Calculated properties

## hexagonal yttrium gold germanide YAuGe (P6_3mc, No. 186)
r2SCAN+SOC results
remark: The undoped crystal's own electrons and holes change the coefficient by 10 μV/K or more up to 10²⁰ per cm³ at 300 K, up to 10²⁰ at 600 K and up to 10²⁰ at 900 K, and the second set's often at heavier doping and lower temperature too. Those values, of which some even have their sign reversed, hang on the overlap, and on giving electrons and holes the same relaxation time. r2SCAN can close a real gap. HSE06 gives these bands no gap
intrinsic a-axis conductivity normalised by the relaxation time τ at room temperature: 32 ×10¹⁸ per Ω m s
intrinsic a-axis conductivity normalised by the relaxation time τ at 600 K: 38 ×10¹⁸ per Ω m s
intrinsic a-axis conductivity normalised by the relaxation time τ at 900 K: 45 ×10¹⁸ per Ω m s
intrinsic electrical conductivity in the c direction divided by the relaxation time at room temperature: 13 ×10¹⁸ per Ω m s
intrinsic electrical conductivity in the c direction divided by the relaxation time at 600 K: 17 ×10¹⁸ per Ω m s
intrinsic electrical conductivity in the c direction divided by the relaxation time at 900 K: 23 ×10¹⁸ per Ω m s